pseudobrookite-type iron dititanate was studied in r2SCAN+U (remark: without scattering by spins), where its a-axis lattice thermal conductivity κ_lat at 300 K (r2SCAN+U, phonon BTE) equals 8.34 W/(m K), its lattice thermal conductivity along the b axis at 300 K (BTE, r2SCAN+U) equals 7.55 W/(m K), its κL along c at 300 K (r2SCAN+U, phonon BTE) equals 7.42 W/(m K), its lattice thermal conductivity along the most conductive direction at 300 K (BTE, r2SCAN+U) equals 8.34 W/(m K) and its κl,avg (300 K, isotopically pure, BTE, r²SCAN+U) equals 7.79 W/(m K).